Compound & Space group & Case & Functional & Result \\
\hline
barium gallium telluride BaGa$_{2}$Te$_{4}$ & Cccm & n-type carriers & HSE06 with spin–orbit coupling & 900 K Seebeck coefficient when doped to 1e+18 carriers per cubic centimeter -454 μV/K; 900 K Seebeck coefficient when doped to 1e+19 carriers per cubic centimeter -267 μV/K; 900 K Seebeck coefficient when doped to 1e+20 carriers per cubic centimeter -106 μV/K \\
C$_{10}$H$_{14}$O$_{4}$Pt & P-1 & -2.4% biaxial strain in the (001) plane & r2SCAN+rVV10 & electron band mass 2.20 mₑ \\